Computed values

DFT (r2SCAN) gives Na<sub>4</sub>Co<sub>7</sub>O<sub>16</sub> (space group P2<sub>1</sub>, no. 4) a volume of the conventional unit cell of 581.5 Å³ and a number of atoms in the cell of 54. DFT-PBEsol predicts that Ta<sub>5</sub>Ru (space group C2/m, no. 12) has a unit cell volume of 201.8 Å³ and a number of formula units Z of 2. DFT-PBEsol predicts that Rb2ZrBr6 (space group Fm-3m) has a conventional cell volume of 1195 Å³ and a number of formula units Z of 4. rVV10 gives ZrS<sub>2</sub> (space group R-3m, no. 166) a conventional cell volume (hexagonal axes) of 212.6 Å³ and a number of atoms in the cell of 9. SevenNet-0 (machine-learned potential) gives KSeO<sub>2</sub>F (space group P2<sub>1</sub>/m, no. 11) a cell volume (10 atoms) of 201.1 Å³ and a volume per atom of 20.11 Å³. DFT (r2SCAN) predicts that C14 CaMg<sub>2</sub> has a unit cell volume (Z = 4) of 339.1 Å³. PET-OMat-S (machine-learned potential) gives Li3VO4 (space group Pmn21) a cell volume of 175.2 Å³, a number of formula units Z of 2 and a volume per atom of 10.95 Å³. DFT-PBEsol predicts that Y3Ru (space group Pnma) has a cell volume of 410.0 Å³ and a number of atoms in the cell of 16. r2SCAN+rVV10 gives C<sub>22</sub>H<sub>22</sub>Cl<sub>2</sub>S<sub>2</sub> (space group P-1, no. 2) a unit-cell volume of 456.5 Å³, a number of formula units Z of 1 and a volume per atom of 9.510 Å³. DFT (r2SCAN) predicts that CdCrO<sub>4</sub> (space group I4<sub>1</sub>/amd, no. 141) has a cell volume (24 atoms) of 311.0 Å³. DFT (r2SCAN) predicts that K<sub>3</sub>MoTe<sub>4</sub> (space group I-43m, no. 217) has a unit-cell volume (Z = 2) of 614.9 Å³. DFT-PBEsol predicts that Ir<sub>9</sub>Pt (space group P-6m2, no. 187) has a cell volume of 142.0 Å³, a number of formula units Z of 1 and a volume per atom of 14.20 Å³.